Calculations on K2Au2HfTe4 (C222) with GGA-PBEsol yield a volume of the conventional unit cell of 557.1 Å³, a number of formula units Z of 2 and a volume per atom of 30.95 Å³.
Calculations on Ti₂MnFe₃Ge₂ (No. 115) with r²SCAN yield a volume of the conventional unit cell (8 atoms) of 95.60 Å³.